Computed values

1. monoclinic Ag2CdSiSe2S2 (C2, No. 5): HSE06 with spin–orbit coupling undoped Seebeck coefficient with scattering by density of states (900 K) -940 μV/K
2. amorphous 21.2In2O3–32.7ZnO–31.5SnO2–14.5HfO2 (mol%): r²SCAN with HSE06's shift (remark: a learned potential made the glass) refractive index at 633 nm 2.087
3. tetragonal HfNbGa (P4/nmm, No. 129): r²SCAN mean Bader charge (Hf) 1.33 e, mean Bader charge (Nb) 0.25 e, mean Bader charge (Ga) -1.58 e
4. monoclinic Li4Al8Nb3VN16 (P21, No. 4): r²SCAN volume 11.1 Å³ per atom
5. C19H16N4S (P-1): HSE calculated least direct gap 2.30 eV, calculated band gap with spin-orbit coupling 2.30 eV
6. monoclinic cesium diuranate (C2/m, No. 12), biaxially strained by +2.25% in the (001) plane, cell otherwise fixed: PET-OMat-S (machine-learned potential) energy relative to the unstrained cell 11.65 meV/atom, mean in-plane stress, positive in tension 3.776 GPa
7. CsPO2S (P-1): r²SCAN+rVV10 elastic constant (C24) 3.0 GPa, elastic constant (C25) -1.8 GPa, elastic constant (C26) -3.4 GPa, elastic constant (C34) -1.5 GPa, elastic constant (C35) 3.8 GPa, elastic constant (C36) -0.2 GPa
8. orthorhombic RbTiNbO5 (Pnma, No. 62): r²SCAN electrons per atom (filled shells, Rb 4p) 6.0, band centre from the valence band top (filled shells, Rb 4p) -8.66 eV, electrons per atom (filled shells, Ti 3d) 2.0, band centre from the valence band top (filled shells, Ti 3d) -2.70 eV, electrons per atom (filled shells, Nb 4d) 2.5, band centre from the valence band top (filled shells, Nb 4d) -3.25 eV